Simulation summary

Task: estimate the DFT (PBEsol) result for MgCd₃O₄ (space group Amm2).
Answer: unit-cell volume (16 atoms) 241.7 Å³

Q: What does r2SCAN meta-GGA give for HfAg₇Au (space group Imm2)?
A: The conventional cell volume is 319.9 Å³ and the number of atoms in the cell is 18.

Q: What does SevenNet-l3i5 (machine-learned potential) give for normal spinel CoGa₂O₄?
A: The volume of the conventional unit cell is 604.5 Å³ and the number of formula units Z is 8.

Task: estimate the r²SCAN+D3(BJ) result for K₂SrSnS₄ (space group I4̄2m).
Answer: unit-cell volume (16 atoms) 419.7 Å³

Q: What does r²SCANh give for Li₄Mg₂GeSe₂ (space group P3̄m1)?
A: The cell volume is 174.4 Å³ and the number of formula units Z is 1.

Q: What does r²SCAN+rVV10 give for Hf₂MnFeRu₄ (space group I4/mmm)?
A: The conventional cell volume (16 atoms) is 239.6 Å³.

Q: What does r2SCAN meta-GGA give for NaBa₂Ge₂ (space group P4/mbm)?
A: The volume of the conventional unit cell (Z = 2) is 348.6 Å³.

Task: estimate the PET-OMat-S (machine-learned potential) result for Li₄MnCo₃O₈ (space group R3̄m).
Answer: cell volume V (hexagonal axes) 403.4 Å³ and number of formula units Z 3

Q: What does MACE-MPA-0 (machine-learned potential) give for Sr₂ZrAlO₆ (space group Fm3̄m)?
A: The conventional cell volume is 516.0 Å³ and the number of atoms in the cell is 40.

Task: estimate the r2SCAN meta-GGA result for SrGeV₂O₈ (space group C2/m).
Answer: conventional cell volume (24 atoms) 331.1 Å³

Q: What does r²SCAN+rVV10 give for Al2GeS (space group I-42d)?
A: The cell volume (16 atoms) is 347.5 Å³.

Q: What does r2SCAN meta-GGA give for NbMoSn₄ (space group I4/mcm)?
A: The unit cell volume (Z = 4) is 527.3 Å³.

Q: What does r²SCAN+rVV10 give for Li4NCl (space group R-3m)?
A: The volume of the unit cell (hexagonal axes) is 221.8 Å³ and the number of formula units Z is 3.

Q: What does DFT (PBE) give for RhPtCu₆ (space group P6̄m2)?
A: The unit cell volume is 103.1 Å³, the number of formula units Z is 1 and the volume per atom is 12.89 Å³.

Task: estimate the HSE06 hybrid DFT result for C15 NbCr₂ (space group Fd3̄m).
Answer: volume of the conventional unit cell (Z = 8) 324.2 Å³

Q: What does r2SCAN meta-GGA give for SrAg₈In₄ (space group I4/mmm)?
A: The conventional cell volume is 542.9 Å³, the number of formula units Z is 2 and the volume per atom is 20.88 Å³.